Simulation summary

According to HSE06 + spin-orbit coupling, conduction electrons in InCuSrS3 (space group P2_1/m, #11) has a Seebeck coefficient at 300 K and a carrier concentration of 1e+18 cm⁻³ of -320 uV/K, a Seebeck coefficient at 300 K and a carrier concentration of 1e+19 cm⁻³ of -144 uV/K, a Seebeck coefficient at 300 K and a carrier concentration of 1e+20 cm⁻³ of -55 uV/K and a Seebeck coefficient at 300 K and a carrier concentration of 1e+21 cm⁻³ of -46 uV/K. At the r2SCAN + spin-orbit coupling level, mobile holes (h⁺) in Sn2Na3ClF6 (space group R-3c, #167) shows a Seebeck coefficient at 300 K and a carrier concentration of 1e+18 cm⁻³ of 686 uV/K, a Seebeck coefficient at 300 K and a carrier concentration of 1e+19 cm⁻³ of 488 uV/K, a Seebeck coefficient at 300 K and a carrier concentration of 1e+20 cm⁻³ of 290 uV/K and a Seebeck coefficient at 300 K and a carrier concentration of 1e+21 cm⁻³ of 102 uV/K.